| Compound | Symmetry | Method | Bulk modulus [GPa] |
|---|---|---|---|
| ScHf3N4 | Pm-3m | r²SCAN | 268 |
| C6H4N3Cl | P-1 | r2SCAN+rVV10 | 16 |
| rhombohedral Ti3TaCo4 | R-3m | r²SCAN | 177 |
| rhombohedral Sc2MgHfRh4 | R-3m | r²SCAN | 156 |